First-principles data

Compound, Symmetry, Functional, Remark, Result
monoclinic NaAgGa8, C2/m, DFT-PBEsol, doubtful, cell volume 383.2 Å³; number of atoms in the cell 20
monoclinic In3BAs4, Pm, DFT (LDA), -, cell volume V (Z = 1) 187.8 Å³; volume per atom 23.48 Å³
BaY2O2, I4/mmm, SevenNet-l3i5 (machine-learned potential), doubtful: it relaxed to a cell whose proportions differ from the given one's by over 8%, conventional cell volume (Z = 2) 279.7 Å³
cubic Pb7SnTe8, Fm-3m, r²SCAN+rVV10+SOC, -, unit cell volume (Z = 4) 2157 Å³
trigonal PdIr2Si2, P-3m1, DFT (LDA), -, conventional cell volume (5 atoms) 70.85 Å³; volume per atom 14.17 Å³
Cu2Al3, P-3m1, DFT-r2SCAN, -, cell volume 72.68 Å³; number of atoms in the cell 5
MgAg2SiS4, I-4, PET-MAD-S 1.6 (machine-learned potential), -, cell volume (16 atoms) 347.1 Å³
Ti3Pt2NiGe3, P3m1, DFT-r2SCAN, -, cell volume V 150.0 Å³; number of formula units Z 1; volume per atom 16.66 Å³
rhombohedral LuInSe2, R-3m, SevenNet-0 (machine-learned potential), -, unit-cell volume (hexagonal axes) 336.1 Å³; number of formula units Z 3; volume per atom 28.00 Å³
triclinic C10H10ClFN2OS, P-1, r²SCAN+rVV10, -, conventional cell volume (Z = 2) 532.0 Å³
orthorhombic KAg2AsO4, I222, MACE-MPA-0 (machine-learned potential), -, unit cell volume 263.8 Å³; number of atoms in the cell 16; volume per atom 16.48 Å³
tetragonal TiOF2 (titanium oxyfluoride), P4/mmm, vdW-DF3-opt2, -, cell volume V 56.28 Å³; number of atoms in the cell 4; volume per atom 14.07 Å³
Ir2HgGa, Fm-3m, DFT-PBEsol, -, unit-cell volume (16 atoms) 246.0 Å³
cubic Ba2UCoO6, Fm-3m, DFT-r2SCAN, -, cell volume 581.4 Å³; number of atoms in the cell 40
tetragonal MgZn2Te3, P-4m2, DFT-PBEsol, -, unit cell volume 355.5 Å³; number of atoms in the cell 12; volume per atom 29.63 Å³
tetragonal PaSc2Zr4Ir3, P4/mbm, DFT-r2SCAN, -, unit-cell volume (Z = 2) 432.6 Å³
CaZn2O3, P3m1, DFT-PBEsol, -, unit cell volume 162.4 Å³; number of formula units Z 2
spinel Zn2SnO4, Fd-3m, SevenNet-l3i5 (machine-learned potential), -, volume of the conventional unit cell 674.9 Å³; number of formula units Z 8
cubic YAgCuPb, F-43m, DFT-r2SCAN, -, unit-cell volume 332.0 Å³; number of atoms in the cell 16
hexagonal Ca9Te2SeC9, P-62m, rSCAN, -, unit-cell volume 419.7 Å³; number of formula units Z 1
NbTiC2, Pmmn, PET-OMAD-S (machine-learned potential), -, cell volume 83.73 Å³; number of formula units Z 2
orthorhombic CoRhPtNi, Pmmm, SevenNet-0 (machine-learned potential), -, volume of the unit cell 52.10 Å³; number of atoms in the cell 4; volume per atom 13.03 Å³
tetragonal ScFeGa5, P4/mmm, vdW-DF-cx, -, volume of the unit cell (7 atoms) 109.9 Å³
rhombohedral Dy6MoO12, R-3, DFT-r2SCAN, -, conventional cell volume (hexagonal axes) 764.4 Å³; number of atoms in the cell 57; volume per atom 13.41 Å³
rock-salt TiN, Fm-3m, DFT-PBEsol, -, unit cell volume (8 atoms) 74.32 Å³
monoclinic SrCrO4 (strontium chromate), P21/c, revPBE, -, unit cell volume (24 atoms) 375.6 Å³; volume per atom 15.65 Å³
trigonal HfWSe4, P-3m1, DFT (LDA), -, cell volume 250.5 Å³; number of atoms in the cell 12
monoclinic Sn2Ge2SeTe3, Cm, DFT-r2SCAN, -, unit cell volume 470.9 Å³; number of formula units Z 2; volume per atom 29.43 Å³
half-Heusler ScAuSn, F-43m, DFT-PBEsol, -, unit cell volume (12 atoms) 266.2 Å³
rhombohedral CoIr3Sb4TeSe3, R3, DFT-PBEsol, -, "cell volume (hexagonal axes, Z = 3) 714.0 Å³; volume per atom 19.83 Å³"
alpha-germanium, -, PET-OMAD-S (machine-learned potential), -, unit cell volume 182.4 Å³; number of atoms in the cell 8
monoclinic LiAsTeS, C2, r²SCAN+D4, -, cell volume V (Z = 4) 381.6 Å³